1. La2Ni3Zn (Fmmm): r²SCAN field gradient Vzz (Zn) 6.95 ×10²¹ V/m², field gradient's asymmetry (Zn) 0.03, quadrupole coupling size (Zn) 20.5 MHz, highest NQR line (Zn) 6.15 MHz
2. Ca$_3$CdS$_4$ (P4/mmm): r²SCAN field gradient Vzz (Cd) -2.56 ×10²¹ V/m², field gradient's asymmetry (Cd) 0.00
3. CoTh$_2$Br$_2$ (C2/m): r2SCAN+rVV10 field gradient Vzz (Co) -12.2 ×10²¹ V/m², field gradient's asymmetry (Co) 0.64, quadrupole coupling size (Co) 124 MHz, highest NQR line (Co) 25.4 MHz, field gradient Vzz (Th) -23.9 ×10²¹ V/m², field gradient's asymmetry (Th) 0.73
4. Tl$_2$SiTe$_3$ (P$\bar{1}$): r2SCAN+rVV10 field gradient Vzz (Si) -1.70 ×10²¹ V/m², field gradient's asymmetry (Si) 0.85